First-principles data

According to PBE+D3(BJ), NbWS3Se (P3m1) has a conventional cell volume (Z = 1) of 111.7 Å³ and a volume per atom of 18.61 Å³. At the DFT (PBEsol) level, Cd3Zn3S4Se2 (Cm) shows a conventional cell volume of 547.4 Å³ and a number of formula units Z of 2.